BiGaIr2S6 (P2_1/m, #11), nitrogen substitutional on sulfur, 2e Wyckoff site, (x, y, z) = (0.05, 0.25, 0.8) by r2SCAN with HSE06 band edges -> (0/-) defect level above the top of the valence band 0.04 eV, (0/-) defect level below the bottom of the conduction band 1.61 eV
C<sub>8</sub>H<sub>5</sub>Cl<sub>2</sub>NO<sub>2</sub>S<sub>4</sub> (P-1, no. 2) by r2SCAN+rVV10 -> energy separation ΔE to the next valence band 0.19 eV
Pt<sub>2</sub>ZrGa (Fm-3m, no. 225) by DFT-r2SCAN -> Pt 5d orbital occupancy per atom 9.0, DOS-weighted average of E − E<sub>F</sub> over occupied Pt 5d states -3.82 eV, Zr 4d orbital occupancy per atom 2.9, DOS-weighted average of E − E<sub>F</sub> over occupied Zr 4d states -3.63 eV, Ga 4s orbital occupancy per atom 1.2, DOS-weighted average of E − E<sub>F</sub> over occupied Ga 4s states -7.36 eV
BaSrAgBi (F-43m, no. 216) by r2SCAN and r2SCAN+rVV10 -> low-frequency dielectric constant 43.2
BaBi<sub>2</sub>Mo<sub>4</sub>O<sub>16</sub> (C2/c, no. 15) by DFT-HSE06 -> clamped-ion dielectric permittivity ε(∞) 4.26, index of refraction 2.06, optical anisotropy Δn 0.126, sub-bandgap reflectance 0.120, optical polarizability 41.6 Å³ per formula unit
MgPdTeO6 (P-31c), electrons by r2SCAN+SOC -> (PF/τ)_max (300 K) 19 ×10¹⁰ W/(m K² s), (PF/τ)_max (600 K) 25 ×10¹⁰ W/(m K² s), (PF/τ)_max (900 K) 25 ×10¹⁰ W/(m K² s)
SrCdGe (Pnma, no. 62) by DFT-r2SCAN -> mean atomic volume 25.6 Å^3/atom
Mg<sub>4</sub>ZnO<sub>5</sub> (I4/m, no. 87) by r2SCAN+U, scaled to measurement -> Mn²⁺ luminescence energy from r2SCAN+U 1.68 eV
CsLiSnCl<sub>6</sub> (P312, no. 149) by rev-vdW-DF2 -> mean atomic volume 32.3 Å^3/atom
Nb2NiIr5 (Amm2) by DFT-r2SCAN -> G 164 GPa, E 420 GPa, Poisson's ratio (μ) 0.28, mass density 17.3 g/cc, bulk modulus under hydrostatic loading 317 GPa, universal elastic anisotropy (A<sub>U</sub>) 0.11
Im-3m Ta (110)/P2<sub>1</sub>3 ZrOS (110) by r2SCAN+rVV10 -> minimum interfacial distance 2.14 angstrom, potential step due to the interface dipole 0.79 eV
SrGa2Se2S2 (Cccm) by r2SCAN+rVV10 -> electron effective mass along c 0.37 m_e, electron effective mass along the a axis 0.38 m_e, m<sub>e</sub>* along b 0.66 m_e
Pt2NiGa (P4/mmm) by PBEsol+DMFT -> largest long-lived d-shell local moment in the paramagnetic state 0.353 μB, largest instantaneous d-electron local moment 1.043 μB, quasiparticle mass enhancement 1.778
Ca<sub>2</sub>ZnAsP (Cmc2<sub>1</sub>, no. 36) by DFT-r2SCAN (remark: signs depend on the cell's orientation) -> r23 (electronic contribution) 0.35 pm/V, r33 (electronic contribution) 1.09 pm/V, r13 (electronic contribution) -0.13 pm/V, r51 (electronic contribution) -0.14 pm/V, r42 (electronic contribution) 0.35 pm/V
Mn4GaAl5 (C2/m) by DFT-r2SCAN -> formation energy per atom -0.21 eV atom⁻¹
Heusler Ru<sub>2</sub>TiSn (Fm-3m, no. 225), indium-for-tin substitution by r2SCAN with HSE06 band edges (remark: Its formation energy is below zero at every Fermi level, so either the crystal takes up this defect in bulk, or a competing phase that would limit it isn't listed) -> (0/-) defect level above the top of the valence band 0.00 eV, (0/-) defect level below the bottom of the conduction band 0.67 eV